{"compound": "tetragonal CaPdCdGa2", "space_group": "P4/nmm", "method": "PBEsol", "volume of the unit cell [Å³]": 201.3, "number of formula units Z": 2}
{"compound": "tetragonal Cs2TeCl2Br4", "space_group": "I4/mmm", "method": "PET-OMat-S+D3(BJ) (machine-learned potential)", "unit-cell volume (18 atoms) [Å³]": 638.6}
{"compound": "SnCd2Te3", "space_group": "I4/mmm", "method": "PBE", "unit cell volume [Å³]": 356.4, "number of atoms in the cell": 12, "volume per atom [Å³]": 29.70}
{"compound": "monoclinic Fe9CoPt2", "space_group": "P2/m", "method": "PET-OMat-S (machine-learned potential)", "volume of the conventional unit cell [Å³]": 151.4, "number of formula units Z": 1}
{"compound": "tetragonal Mn4Pd3Pt", "space_group": "P4/mmm", "method": "PET-OMat-S (machine-learned potential)", "remark": "not the ground state", "volume of the unit cell [Å³]": 121.2, "number of atoms in the cell": 8}
{"compound": "tetragonal Ti3Ge2", "space_group": "P4/mbm", "method": "r2SCAN", "unit cell volume [Å³]": 160.0, "number of formula units Z": 2}
{"compound": "tetragonal Cd2PbGeP4", "space_group": "I-4", "method": "PET-MAD-S 1.6+D3(BJ) (machine-learned potential)", "unit cell volume [Å³]": 388.3, "number of formula units Z": 2, "volume per atom [Å³]": 24.27}
{"compound": "InGa2Al3P6", "space_group": "Pm", "method": "PET-OMat-S (machine-learned potential)", "conventional cell volume (Z = 1) [Å³]": 260.3}
{"compound": "orthorhombic Hf4CN", "space_group": "Cmmm", "method": "PBEsol", "unit cell volume (Z = 2) [Å³]": 185.6}
{"compound": "monoclinic W3Al2MoN6", "space_group": "Cm", "method": "PET-OMat-S (machine-learned potential)", "cell volume [Å³]": 236.8, "number of formula units Z": 2}
{"compound": "Ba2IrO6", "space_group": "P63mc", "method": "r2SCAN", "unit cell volume [Å³]": 264.2, "number of formula units Z": 2}
{"compound": "monoclinic Mn6O11F", "space_group": "Cm", "method": "r²SCAN+U", "volume of the unit cell [Å³]": 342.7, "number of formula units Z": 2}
{"compound": "orthorhombic C4H4CuO6", "space_group": "P2_12_12", "method": "r²SCAN+rVV10", "unit cell volume [Å³]": 514.2, "number of atoms in the cell": 60}
{"compound": "Cs2CuAuBr6", "space_group": "P4/mmm", "method": "r²SCAN+rVV10", "unit-cell volume [Å³]": 627.6, "number of formula units Z": 2}
{"compound": "rhombohedral ZnGeF6", "space_group": "R-3", "method": "r2SCAN", "cell volume (hexagonal axes) [Å³]": 283.0, "number of atoms in the cell": 24}
{"compound": "orthorhombic Zr2TiMoZn2", "space_group": "Cmmm", "method": "SevenNet-0 (machine-learned potential)", "unit-cell volume [Å³]": 212.4, "number of formula units Z": 2, "volume per atom [Å³]": 17.70}
{"compound": "tetragonal CdO", "space_group": "P4_2/mnm", "method": "PET-OMat-S (machine-learned potential)", "volume of the conventional unit cell [Å³]": 143.0, "number of formula units Z": 4}
{"compound": "Ti3MoGa2", "space_group": "P2/m", "method": "HSE06", "unit cell volume (6 atoms) [Å³]": 93.09}
{"compound": "monoclinic PbSi5GeC5", "space_group": "Cm", "method": "LDA", "cell volume V (24 atoms) [Å³]": 300.6}
{"compound": "Fe2Co5Pd5", "space_group": "C2/m", "method": "PET-OMat-S (machine-learned potential)", "unit cell volume [Å³]": 314.5, "number of formula units Z": 2}
{"compound": "rhombohedral SnGeTeSe", "space_group": "R3m", "method": "r²SCAN+rVV10", "unit cell volume (hexagonal axes, 24 atoms) [Å³]": 660.2}
{"compound": "MnCuGa", "space_group": "P63/mmc", "method": "PBEsol", "volume of the unit cell (Z = 2) [Å³]": 75.93, "volume per atom [Å³]": 12.65}
{"compound": "cubic Au2S", "space_group": "Pn-3m", "method": "PBEsol", "cell volume V [Å³]": 144.1, "number of atoms in the cell": 6, "volume per atom [Å³]": 24.02}
{"compound": "monoclinic InGaAl2As2Sb2", "space_group": "P2", "method": "PBEsol", "unit-cell volume [Å³]": 216.4, "number of formula units Z": 1}